We ran r²SCAN on Hf4Zn3Ga (Pmm2) and found that its cell volume per atom is 18 A^3/atom.